DFT results

BiAlO3 (space group Imma) was studied in DFT-PBEsol, where its volume of the conventional unit cell (20 atoms) equals 214.9 Å³ and its volume per atom equals 10.75 Å³. Y3Sc2GaSe6 (space group Cm) was studied in DFT-HSE06, where its volume of the unit cell equals 550.3 Å³ and its number of atoms in the cell equals 24. CsLi2CeCl6 (space group R-3) was studied in MACE-MPA-0 (machine-learned potential), where its conventional cell volume (hexagonal axes) equals 1028 Å³, its number of formula units Z equals 3 and its volume per atom equals 34.28 Å³. Within PET-OMat-S (machine-learned potential), AuSiP2 (space group P-4m2) is found to have a unit-cell volume (4 atoms) of 79.63 Å³. Within DFT-PBE, LaCeBr6 (space group P-6) is found to have a volume of the conventional unit cell of 256.3 Å³ and a number of formula units Z of 1. NiSnSb (space group Pbca) was studied in DFT-PBE, where its unit cell volume equals 497.8 Å³ and its number of formula units Z equals 8. Within DFT (LDA), SnMgO2 (space group P4/nmm) is found to have a unit cell volume (Z = 2) of 132.5 Å³ and a volume per atom of 16.56 Å³. CeThN2BrCl (space group P4mm) was studied in DFT-r2SCAN, where its cell volume V equals 120.1 Å³ and its number of atoms in the cell equals 6. Mg2RhZn3 (space group R-3m) was studied in DFT-r2SCAN, where its unit-cell volume (hexagonal axes, Z = 3) equals 281.5 Å³. Within DFT-r2SCAN, B19 MoRh is found to have a unit cell volume (Z = 2) of 57.91 Å³. SrCuNiAs2 (space group I-4m2) was studied in DFT-PBEsol, where its unit cell volume (Z = 2) equals 175.7 Å³. Hf2NbCN2 (space group I4mm) was studied in DFT-r2SCAN, where its unit-cell volume equals 139.1 Å³ and its number of formula units Z equals 2.